Sc2AuGa3 (space group P3m1, #156) by DFT (r2SCAN) → shear modulus G 58.1 GPa, Young's modulus E 145 GPa, Poisson's ratio 0.25, calculated density 7.51 g/cm³, B 94.1 GPa, universal anisotropy factor A_U 0.25
Sc3CuSi3 (space group C2/m, #12) by DFT (r2SCAN) → shear modulus G 76.9 GPa, Young's modulus E 188 GPa, Poisson's ratio 0.22, calculated density 3.95 g/cm³, B 112 GPa, universal anisotropy factor A_U 0.08
SrAgAl3 (space group I4mm, #107) by DFT (r2SCAN) → shear modulus G 37.8 GPa, Young's modulus E 94.8 GPa, Poisson's ratio 0.25, calculated density 4.21 g/cm³, B 63.6 GPa, universal anisotropy factor A_U 0.41
Ti6VAl5 (space group P2/m, #10) by DFT (r2SCAN) → shear modulus G 67.1 GPa, Young's modulus E 168 GPa, Poisson's ratio 0.25, calculated density 4.05 g/cm³, B 114 GPa, universal anisotropy factor A_U 1.8